With r2SCAN meta-GGA, we obtain for Sc4RhAg2In (R-3m) a 3d orbital population per Sc atom (occupied states) of 1.8, an occupied Sc 3d band centre relative to E$_F$ of -1.94 eV, a 4d orbital population per Rh atom (occupied states) of 8.4, an occupied Rh 4d band centre relative to E$_F$ of -2.74 eV, a 4d orbital population per Ag atom (occupied states) of 9.7 and an occupied Ag 4d band centre relative to E$_F$ of -5.47 eV.
With HSE06+SOC, we obtain for hole-type charge carriers in Ga$_7$S$_{10}$ (R32, no. 155) (remark: The holes are so heavy that they may hop rather than move in bands, which the calculation assumes) a thermopower S with 1e+18 carriers/cm³ at 900 K of 805 μV K⁻¹, a thermopower S with 1e+19 carriers/cm³ at 900 K of 606 μV K⁻¹, a thermopower S with 1e+20 carriers/cm³ at 900 K of 408 μV K⁻¹ and a thermopower S with 1e+21 carriers/cm³ at 900 K of 209 μV K⁻¹.
Calculations on In2SnBi2 (C2/m) with r2SCAN+rVV10 yield an elastic tensor component C$_{44}$ of 3.0 GPa, an elastic tensor component C$_{55}$ of 2.4 GPa, an elastic tensor component C$_{66}$ of 10.3 GPa, an elastic tensor component C$_{15}$ of -3.0 GPa, an elastic tensor component C$_{25}$ of 2.1 GPa and an elastic tensor component C$_{35}$ of 2.5 GPa.
Calculations on chalcopyrite BeSnAs$_2$ with r2SCAN meta-GGA yield a zz component of the As electric-field-gradient tensor in its principal axis system of -19.9 ×10²¹ V/m², a (V$_{xx}$ − V$_{yy}$)/V$_{zz}$ at the As site of 0.45, a size of the As NMR quadrupolar coupling C$_Q$ of 150 MHz and a highest nuclear quadrupole resonance frequency of arsenic of 77.3 MHz.
Calculations on a TaN(10-11) (P-62m) contact on BeS(100) (F-43m), lattice match 2 with r2SCAN+rVV10 with HSE06 band edges (remark: this method failed a lab check: a barrier's change between two metals on one substrate) yield a Schottky barrier to the conduction band of 1.82 eV and a Schottky barrier to the valence band of 2.25 eV.
With HSE06 hybrid DFT, we obtain for the (010) surface plane of anticotunnite Li$_2$S (film thickness 3.8 Å) an E$_{surf}$ of 0.43 J/m^2.
With HSE06 hybrid DFT, we obtain for the (100) surface plane of FeNbGe$_2$ (P4/nmm, no. 129) (film thickness 7.2 Å) (remark: doubtful) an electron work function of 4.37 eV.
Calculations on TaNb$_6$Rh$_2$ (C2/m, no. 12) with r2SCAN meta-GGA yield a smallest niobium–niobium separation d$_{min}$ of 2.77 Å and a Ta–Rh nearest-neighbor distance of 2.77 Å.
With r2SCAN meta-GGA, we obtain for Pt5Ge (C2/m) an absorption cross section per particle volume (C$_{abs}$/V) for a small sphere immersed in water, 400 to 700 nm of 15 μm²/μm³ and an absorption cross section per particle volume (C$_{abs}$/V) for a small sphere immersed in water, 700 to 1350 nm of 3.3 μm²/μm³.
With r2SCAN+rVV10, we obtain for Y$_3$AlS (Pnma, no. 62) a mean Bader charge on yttrium atoms of 1.34 e, a mean Bader charge on aluminum atoms of -2.18 e and a mean Bader charge on sulfur atoms of -1.80 e.
Calculations on PdSi$_2$ (Fm-3m, no. 225) with vdW-DF-C09 yield a density of states N(E) averaged over approximately E$_F$ ± 0.2 eV of 0.307 states/eV per atom and an avg. Fermi velocity v$_F$ of 8.298 10⁵ m/s.
With r2SCAN meta-GGA, we obtain for In8Sb (I4/mmm) an enthalpy of formation of 0.03 eV atom⁻¹.
With rev-vdW-DF2, we obtain for GaB$_3$N$_2$As$_2$ (Pmm2, no. 25) a V/N of 14.6 Å3/atom.
Calculations on ScTe$_4$ (P4/mcc, no. 124) with r2SCAN+rVV10 yield a real part ε$_1$ of the complex permittivity for 633 nm light of 8.3 and an imaginary dielectric function ε$_2$(633 nm) of 16.
With r2SCAN meta-GGA, we obtain for Li$_3$P$_7$ (P2$_1$2$_1$2$_1$, no. 19) a B$_0$ of 26 GPa.
Calculations on VMoRh (P4/nmm) with r2SCAN meta-GGA yield a B$_0$ of 236 GPa.